Calculated properties

compound	symmetry	case	functional	remark	result
BaPdP	P213	-	DFT-r2SCAN	-	shear modulus 26.3 GPa; modulus of elasticity 70.3 GPa; Poisson ratio 0.34; density 6.35 g/cm^3; modulus of hydrostatic compression 72.8 GPa; universal elastic anisotropy (AU) 0.69
HfSeS4	P-1	-	SevenNet-l3i5+D3(BJ) (machine-learned potential)	doubtful: it relaxed to a cell whose proportions differ from the given one's by over 8%	highest phonon frequency at q = 0 for the cell used in the calculation 345.3 cm⁻¹
Sb2SeS2	C2/m	-	HSE06 with spin–orbit coupling	-	intrinsic Seebeck coefficient at 900 K with DOS scattering -345 μV K⁻¹
triclinic Te3SeO8(001) with a 3C-Ag(110) overlayer	-	-	r2SCAN+rVV10	this method failed a lab check: work of separation	interfacial work of separation 0.396 J m⁻²
Pd6ZnAl	Cmmm	-	DFT-r2SCAN	-	real part ε1 of the complex permittivity for 633 nm light -2.5; imaginary permittivity ε″ at 633 nm 20
Sn2Mo2SSe7	P3m1	-	DFT-PBEsol	-	N(E) within ~0.4 eV of EF 0.287 states/eV per atom
La4SbTeSe2	Imma	-	DFT-HSE06	-	computed band gap with SOC 0.00 eV
Ba3AgZn3	C2/m	-	DFT-r2SCAN	-	Vzz(Ag) 10.4 ×10²¹ V/m²; η of the EFG at Ag 0.11
TaVGe	P-62m	-	DFT-r2SCAN	-	free-carrier plasma frequency 1.76 eV; √⟨v_F²⟩ 3.00 ×10⁵ m/s; figure of merit ρ0λ 50.8 ×10⁻¹⁶ Ω m²; smallest intraband plasma frequency 1.70 eV; largest principal value of ωp 1.87 eV; resistivity–mean free path product along the best axis 48.4 ×10⁻¹⁶ Ω m²
In5GaP6	C2	-	SevenNet-0 (machine-learned potential)	-	VRH shear modulus G 28.00 GPa; Young's modulus E in the Hill approximation 72.33 GPa; VRH Poisson's ratio 0.291; empirical Vickers hardness estimate 4.229 GPa; polycrystalline P-wave velocity 4.590 km/s; vt (polycrystal) 2.491 km/s
Ag2HgSnTe2Se2	C2	conduction electrons	r2SCAN with spin–orbit coupling	The undoped crystal's own electrons and holes change the coefficient by 10 μV/K or more up to 10¹⁸ per cm³ at 300 K, up to 10¹⁹ at 600 K and up to 10¹⁹ at 900 K, and the second set's often at heavier doping and lower temperature too. Those values hang on the gap, and on giving electrons and holes the same relaxation time. r2SCAN usually makes a gap too narrow. HSE06 gives these bands a gap of 0.32 eV	Seebeck coefficient S at T = 900 K and doping concentration 1e+18 cm⁻³ -95 μV K⁻¹; Seebeck coefficient S at T = 900 K and doping concentration 1e+19 cm⁻³ -128 μV K⁻¹; Seebeck coefficient S at T = 900 K and doping concentration 1e+20 cm⁻³ -142 μV K⁻¹
Sc2Al	P63/mmc	-	DFT-r2SCAN	-	percent expansion of the a axis for 1% volume expansion 0.31; linear strain along c (%) per 1% increase in volume 0.38